Simulation summary

Crystal & Symmetry & Method & Formation energy relative to the convex hull [meV atom⁻¹] & E_coh [eV/atom] & N(EF) [per eV per atom] & Bare Sommerfeld coefficient [mJ/(mol K²)] & Crystal density [g/cc] & Formation energy with SOC [eV/atom] \\
\hline
Ra₂YbAg₅S₆ & C2/m & r2SCAN & 0.0 & 3.79 & 0.42 & 14.0 & 6.74 & -1.145 \\